DFT results

crystal; space group; method; reflectivity (450 nm) [%]; reflectivity (550 nm) [%]; reflectivity (633 nm) [%]; reflectivity (650 nm) [%]
BaNiPdGe2; I-4m2; r²SCAN; 42; 40; 54; 57
Sc3Te2Se2; C2/m; r2SCAN+rVV10; 33; 30; 28; 28
Sr2PdGa2; C2/m; r²SCAN; 52; 60; 63; 63
ScMnZn4; F-43m; r²SCAN; 51; 55; 63; 64